Calculations on Sr₂HfZrO₆ [Fm-3m, cubic] with SevenNet-l3i5 (machine-learned potential) yield a unit-cell volume of 579.6 Å³, a number of formula units Z of 4 and a volume per atom of 14.49 Å³.